Simulation summary

Li2MnCl4 in No. 82; SCAN; calculated band gap 4.1 eV
Ta3B2 in No. 127; r2SCAN+rVV10; density of states within about 0.2 eV of the Fermi level 0.238 states/eV per atom
Tb3ONSe2 in No. 12; r2SCAN meta-GGA; bulk over shear modulus 1.77; longitudinal sound speed 4.34 km/s; transverse sound speed 2.46 km/s; mean sound speed 2.74 km/s; Debye temperature 296 K; minimum lattice thermal conductivity 0.68 W/(m K)
Sc8CoAu2 in No. 12; r2SCAN meta-GGA; calculated band gap with spin-orbit coupling 0.00 eV